r2SCAN predicts that NS4Sc5 in I4/m, tetragonal has a volume of 17 A^3/atom.